formula; symmetry; system; theory; remark; result
LuSn2Zn; P4/nmm; -; PBEsol + SOC; -; "SC gap 0.15 meV; relative variation of the superconducting energy gap Δ 36 %; London penetration depth λL 48 nm; ξ 650 nm; electronic specific heat coefficient γ including electron-phonon enhancement 6.0 mJ/(K² mol of formula units); total DOS at the Fermi level (both spins) 0.41 per eV per atom"
BaN4ZnZr2; Cmcm; -; r²SCAN + SOC; The undoped crystal's own electrons and holes change the coefficient by 10 μV/K or more up to 10¹⁹ per cm³ at 900 K, and the second set's often at heavier doping and lower temperature too. Those values hang on the gap, and on giving electrons and holes the same relaxation time. r2SCAN usually makes a gap too narrow. HSE06 gives these bands a gap of 1.49 eV; "Seebeck coefficient α at 600 K without doping -430 uV/K; Seebeck coefficient α at 900 K without doping -327 uV/K"
AuBaSe3Y; P21/m; -; HSE06 hybrid DFT; -; calculated energy gap 1.2 eV
N_Si at the CoSi2/Si(001) interface with 0.5 ML Co; -; 1.69 × 10¹⁴ atoms per square centimeter; r2SCAN meta-GGA; "another sort of site lies lower; a lone dopant may differ; an idealized interface; this method failed its lab check"; "Schottky barrier height for electrons 0.43 eV; hole Schottky barrier height 0.35 eV"
InGa3Al; C2/m; -; r2SCAN meta-GGA; -; "absorptive part of the interband relative permittivity at 0.5 eV 184; absorptive part of the interband relative permittivity at 0.75 eV 117; absorptive part of the interband relative permittivity at 1 eV 96; absorptive part of the interband relative permittivity at 1.25 eV 82; absorptive part of the interband relative permittivity at 1.5 eV 61; absorptive part of the interband relative permittivity at 2 eV 32"
amorphous Nb-Ti-Hf-O (cation ratio Nb:Ti:Hf = 55:24:21); -; -; r²SCAN+rVV10; a learned potential made the glass; "density ρ 5.392 g cm⁻³; E 97.560 GPa; average cation coordination 5.890; bond length averaged over all bonds 1.999 Å; energy of formation from the elements -3.119 eV/atom"
GeNTh; P21/m; -; r2SCAN meta-GGA; -; "ωp 3.54 eV; Fermi velocity vF (rms) 5.24 ×10⁵ m/s; ρ0λ product 23.2 ×10⁻¹⁶ Ω m²; minimum plasma frequency 1.90 eV; ωp,max 4.90 eV; electrical resistivity times electron mean free path (ρ·λ) for transport along the best axis 12.6 ×10⁻¹⁶ Ω m²"
Ge2TaV2Zr; P4mm; -; WC; -; D(E) averaged from about 0.2 eV below to about 0.2 eV above EF 0.435 states/eV per atom
Cr3IrNb2; P63/mmc; -; r2SCAN meta-GGA; -; "shortest Cr–Cr bond length 2.35 Å; first-neighbor distance r(Cr–Ir) 2.56 Å; first-neighbor distance r(Nb–Cr) 2.90 Å"
Nb6Zr2VCr3; Cmmm; -; MACE-MPA-0 (machine-learned potential); -; mean atomic volume 17 Å^3/atom
B3Ca4LaO10; Cm; substitutional magnesium on the lanthanum site (Mg_La), optimal growth conditions for forming the defect; r²SCAN with HSE06 band edges; -; formation energy (EF = Eg/2) 0.52 eV
CaEuFeO6Sb; Pm; -; r²SCAN+U; -; "first-neighbor distance r(Sb–O) 1.95 Å; first-neighbor distance r(Fe–O) 2.02 Å; first-neighbor distance r(Ca–O) 2.33 Å; first-neighbor distance r(Eu–O) 2.34 Å"
AgGa2Pt2; P4/mbm; -; r2SCAN meta-GGA; -; "real dielectric function ε1(633 nm) -4.0; dielectric loss factor ε″ at 633 nm wavelength 19"
CuO4U; P21/c; -; r²SCAN shifted to the HSE06 gap; -; "energy at which direct absorption first reaches 1 per micrometre 3.40 eV; calculated excess of the optical onset over the energy gap 0.20 eV; energy at which direct absorption first reaches 10 per micrometre 3.54 eV; α_direct at λ = 589 nm 0.00 per μm; ideal solar cell efficiency η (thickness L = 0.5 μm, direct absorption) 1.9 %"
amorphous Si25.6Mg9.1B4.7O47.3N13.3; -; -; r²SCAN with HSE06's shift; a learned potential made the glass; "calculated Tauc band gap 5.930 eV; RI at 633 nm 1.639"
HgBeSe2; Pna21; -; r2SCAN meta-GGA; -; calculated energy gap 1.4 eV